First-principles data

With r2SCAN+rVV10, we obtain for InHF [C2/m] a ħω_p of 2.15 eV, an RMS Fermi velocity of 6.56 ×10⁵ m/s, a λ × ρ<sub>0</sub> of 78.6 ×10⁻¹⁶ Ω m², a lowest free-carrier plasma energy of 1.08 eV, a maximum plasma frequency of 3.26 eV and a best-axis ρλ of 41.1 ×10⁻¹⁶ Ω m².